Computed values

Boltzmann equation in PET-MAD, on a structure that the potential relaxed and DFT didn't predicts that Al2SnSe (I-42d) (temperature: 300) has a Tr(κL)/3 at 300 K (BTE, ML interatomic potential) of 8.69 W/mK, a maximum directional lattice thermal conductivity κ_lat at T = 300 K (BTE with MLIP force constants) of 9.13 W/mK, a lattice thermal conductivity along the least conductive direction at 300 K (BTE, machine-learned potential) of 7.81 W/mK, a ratio of κL along the most conductive direction to that along the least conductive at 300 K (Boltzmann transport, ML interatomic potential) of 1.17, a Tr(κL)/3 of the isotope-pure crystal at 300 K from the phonon Boltzmann equation with an ML interatomic potential of 8.96 W/mK and an average fractional linewidth Γ/ω at T = 300 K from the phonon BTE with an ML potential of 1.00 %.
HSE06+D3(BJ) predicts that ZrOHI (R-3m) (at 4 GPa) has a lowest zone-center optical phonon frequency (negative if imaginary) of 69.61 1/cm.